Calculated properties

rev-vdW-DF2 run on Al2B2N3P in P-6m2 finished: unit cell volume = 122.1 Å³, number of formula units Z = 1, volume per atom = 15.26 Å³
HSE run on LaYGeN2O2 in P3m1 finished: unit cell volume = 118.3 Å³, number of formula units Z = 1, volume per atom = 16.90 Å³
GGA-PBEsol run on Mg2Cd3Te5 in I-4m2 finished: unit cell volume = 677.8 Å³, number of formula units Z = 2
GGA-PBEsol run on Li2TlGaSe2Te2 in P1 finished: unit cell volume = 446.4 Å³, number of atoms in the cell = 16, volume per atom = 27.90 Å³
SevenNet-0 (machine-learned potential) run on NbCr3C4 in Pm-3m finished: unit cell volume (8 atoms) = 75.44 Å³
GGA-PBEsol run on Au2BiSn in P-6m2 finished: unit cell volume (Z = 1) = 95.75 Å³, volume per atom = 23.94 Å³
PET-OMAD-S (machine-learned potential) run on CsRbSn2Br6 in R32 finished: unit cell volume (hexagonal axes, 30 atoms) = 1117 Å³
r²SCAN run on ScTaC2 in I41/amd finished: unit cell volume (Z = 4) = 185.6 Å³
HSE run on C2Si3 in Cm finished: unit cell volume = 233.4 Å³, number of atoms in the cell = 20, volume per atom = 11.67 Å³
rMS-RPBEl run on In2Al2PSb3 in P3m1 finished: unit cell volume = 243.3 Å³, number of formula units Z = 1
HSE run on HfPd6Cd in P4/mmm finished: unit cell volume (8 atoms) = 127.8 Å³
r2SCAN+U+rVV10 run on Mn2CrI6 in Pnnm finished: unit cell volume (Z = 2) = 607.1 Å³
GGA-PBEsol run on Hf3Zn in Pmm2 finished: unit cell volume (Z = 1) = 78.63 Å³
r²SCAN run on ordered In0.75Ga0.25N in Cm finished: unit cell volume (16 atoms) = 231.5 Å³, volume per atom = 14.47 Å³
GGA-PBEsol run on Li2PtIn in F-43m finished: unit cell volume = 249.5 Å³, number of formula units Z = 4
HSE run on RbSr3Cu11CoO16 in Cm finished: unit cell volume = 905.6 Å³, number of atoms in the cell = 64